Computed values

Within HSE12s, TiIr2Ga (I4/mmm) is found to have a unit cell volume (Z = 2) of 112.8 Å³ and a volume per atom of 14.10 Å³.

inverse spinel Zn2SnO4 (Imma) was studied in GGA-PBEsol, where its unit cell volume (28 atoms) equals 324.4 Å³.

Within r2SCAN+D3, cadmium tetraphosphide (P21/c, no. 14) is found to have a unit cell volume of 202.7 Å³ and a number of atoms in the cell of 10.

Within GGA-PBE, TiAl (R-3m) is found to have a unit cell volume (hexagonal axes) of 100.7 Å³ and a number of atoms in the cell of 6.